[r2SCAN] BiCe3Na4S8 (R-3m): μ0M = 0.030 T
[r²SCAN+rVV10] Cu2InBr8 (C2/m): μ0M = 0.035 T, spin polarization at EF = -100 %
[r2SCAN] InSc6Zr3 (P2_1/m): μ0M = 0.005 T, spin polarization at EF = -17 %
[r2SCAN] Ga4NiTi5 (P4/mmm): μ0M = 0.11 T, spin polarization at EF = 12 %
[r²SCAN+U] Ca3Mn3O24Sr5Ti5 (P1): μ0M = 0.077 T
[r2SCAN] N4Np2Ra (Fd-3m): μ0M = 0.36 T
[r²SCAN+rVV10] LaSbZr (P4/nmm): μ0M = 0.090 T, spin polarization at EF = -4 %
[r2SCAN] HfNi5 (Cmmm): μ0M = 0.19 T, spin polarization at EF = -55 %
[r2SCAN] O9ScSr3Ti2 (P-3m1): μ0M = 0.062 T, spin polarization at EF = -73 %
[r²SCAN+rVV10] Hg2MnS6Ti2 (C2/m): μ0M = 0.13 T, spin polarization at EF = -40 %
[r²SCAN+rVV10] Ag2AuCl8Pb (P2/m): μ0M = 0.040 T, spin polarization at EF = -45 %
[r2SCAN] SnY2Zn (P2_1/m): μ0M = 0.070 T, spin polarization at EF = 20 %
[r2SCAN] CrPt12Ti3 (P4/mmm): μ0M = 0.17 T, spin polarization at EF = 29 %
[r²SCAN+U] Cs2F12LiMo3 (R-3m): μ0M = 0.34 T
[r2SCAN] Fe2MnPd6 (C2/m): μ0M = 1.13 T, spin polarization at EF = -61 %
[r2SCAN] Fe2GaZr2 (P4/mbm): μ0M = 0.45 T, spin polarization at EF = -12 %
[r²SCAN+U] Sr2FeMoO6 (P21/c): μ0M = 0.38 T [experimental value: Sr2FeMoO6 (tetragonal double perovskite, I4/m): saturation magnetisation = 0.339 T (low-temperature limit)]
[r2SCAN] BiEuO8P2 (I-4m2): μ0M = 0.45 T
[r2SCAN] Gd2Ge2OSc2 (I4/mmm): μ0M = 1.30 T, spin polarization at EF = 44 %
[r²SCAN+U+rVV10] F5Mn (P2_1): μ0M = 0.32 T
[r2SCAN] CaCoGe2Mn (I-4m2): μ0M = 0.31 T, spin polarization at EF = 8 %
[r²SCAN+U] B3CaCrO7 (Cmme): μ0M = 0.33 T
[r2SCAN] Ce2OSc2Si2 (I4/mmm): μ0M = 0.29 T
[r2SCAN] double perovskite NiO6ReSr2: μ0M = 0.29 T, spin polarization at EF = 99 %
[r2SCAN] MgNb4S8 (P6_3/mmc): μ0M = 0.003 T, spin polarization at EF = 23 %
[r2SCAN] Ag3F4 (I4/mmm): μ0M = 0.11 T, spin polarization at EF = -71 %
[r2SCAN] BaCa6Mg2 (C2/m): μ0M = 0.007 T, spin polarization at EF = -3 %
[r2SCAN] Al6CoZn2 (P-62m): μ0M = 0.039 T, spin polarization at EF = 12 %
[r²SCAN+U+rVV10] Br8Mn2Rb3 (R-3m): μ0M = 0.23 T, spin polarization at EF = 100 %
[r²SCAN+rVV10] Cs2CuI2Br4 (I4/mmm): μ0M = 0.037 T
[r²SCAN+rVV10] Be2Cl8PuRb (R-3): μ0M = 0.20 T
[r2SCAN] Fe2Ga (P6_3/mmc): μ0M = 1.60 T, spin polarization at EF = -51 %